[r2SCAN] AlGa2RhSc4 [R-3m]: wavelength (dip in reflectance) = 470 nm, reflectance (dip in reflectance) = 45 %
[r2SCAN] AlAu6Ba [R-3m]: wavelength (dip in reflectance) = 740 nm, reflectance (dip in reflectance) = 57 %
[r2SCAN] SrPt2GaGe [P4/nmm]: wavelength (dip in reflectance) = 400 nm, reflectance (dip in reflectance) = 35 %
[r2SCAN] Ba2Ga4SnGe3 [P-4m2]: wavelength (dip in reflectance) = 610 nm, reflectance (dip in reflectance) = 54 %
[r2SCAN] IrInO4 [I41md]: wavelength (dip in reflectance) = 680 nm, reflectance (dip in reflectance) = 14 %
[r2SCAN] SnNiCa [C2/m]: wavelength (dip in reflectance) = 450 nm, reflectance (dip in reflectance) = 38 %
[r2SCAN] PtNa6Ge2 [R-3m]: wavelength (dip in reflectance) = 470 nm, reflectance (dip in reflectance) = 30 %
[r2SCAN] AlRuSc2 [Fm-3m]: wavelength (dip in reflectance) = 700 nm, reflectance (dip in reflectance) = 41 %